| Crystal | Symmetry | System | Method | Result |
|---|---|---|---|---|
| HfTe | P-6m2, no. 187 | - | r²SCAN+rVV10 | net magnetization 0.00 μB/atom |
| cubic scandium(III) oxide | - | complex of oxygen-site nitrogen and oxygen-site nitrogen | PBE0 | pairing energy ((N_O-N_O)³⁺ from N_O⁺ + N_O²⁺, energy cost of separating the pair) 3.80 eV; pairing energy ((N_O-N_O)²⁺ from N_O⁰ + N_O²⁺, energy cost of separating the pair) 3.89 eV; pairing energy ((N_O-N_O)⁺ from N_O⁰ + N_O⁺, energy cost of separating the pair) 2.99 eV; pairing energy ((N_O-N_O)²⁻ from N_O⁻ + N_O⁻, energy cost of separating the pair) -0.26 eV |